First-principles data

| Compound | Functional | High-to-low edge ratio of the lowest-lying vibrational band gap at the r2SCAN level (1 if no gap opens) | r2SCAN zero-point vibrational energy [meV per atom] | Phonon entropy at 298 K calculated with r2SCAN [J/(mol K)] | observed |
|---|---|---|---|---|---|
| alpha-quartz-type AlPO4 | r2SCAN, harmonic | 1.02 | 102.5 | 89.4 | standard entropy = 90.8 J/(mol K) (hexagonal, 298 K) |